With r²SCAN, we obtain for Be₃Mn₂Hf [P6/mmm, no. 191] a net magnetic moment of 0.00 μB per atom.